Simulation summary

| Crystal | Symmetry | Functional | Unit cell volume [Å³] | Number of atoms in the cell | Volume per atom [Å³] |
|---|---|---|---|---|---|
| CeSi | Pnma | PBEsol | 178.4 | 8 | 22.30 |